Simulation summary

[r2SCAN+rVV10] orthorhombic sodium chromium selenide Na2CrSe2 in #72: net magnetic moment = 0.00 μB per formula unit
[DFT-PBE] rhombohedral Cu3TeS3Cl in #160: net magnetic moment = 0.00 μB per formula unit
[r2SCAN+U] Mn2V3F12 in C2 (remark: the magnetic order is undecided): net magnetic moment = 0.00 μB per formula unit
[DFT-r2SCAN] monoclinic Hf2GeO6 in #15: net magnetic moment = 0.00 μB per formula unit
[DFT-r2SCAN] cubic barium tantalum niobium oxide Ba2TaNbO6 in #225: net magnetic moment = 0.00 μB per formula unit
[r2SCAN+rVV10] rhombohedral cesium tungsten iodide Cs3W2I9 in #160: net magnetic moment = 6.00 μB per formula unit
[r2SCAN+rVV10] orthorhombic Cs2CuAsSe4 in #70: net magnetic moment = 0.00 μB per formula unit
[DFT-r2SCAN] hexagonal iridium boride Ir4B5 in #194: net magnetic moment = 0.00 μB per formula unit
[DFT-r2SCAN] CaScS2 in R-3m: net magnetic moment = 0.00 μB per formula unit
[DFT-r2SCAN] hexagonal Ca-La-In compound CaLa5In3 in #189: net magnetic moment = 1.95 μB per formula unit
[DFT-PBEsol] tetragonal Lu-Pt-Au compound LuPtAu in #107: net magnetic moment = 0.00 μB per formula unit
[DFT-r2SCAN] ScTaFeCo in P4mm: net magnetic moment = 0.00 μB per formula unit
[DFT-HSE06] orthorhombic Mg2TeO5 in #63: net magnetic moment = 0.00 μB per formula unit
[DFT-r2SCAN] Y4BCF in R-3m: net magnetic moment = 0.00 μB per formula unit
[PBE+U] orthorhombic cesium lithium vanadium oxide Cs2Li3VO4 in #72 (remark: other calculations of this phase find no net moment): net magnetic moment = 2.0 μB per formula unit
[HSEsol] cubic cesium thallium chloride CsTlCl2 in #225: net magnetic moment = 0.00 μB per formula unit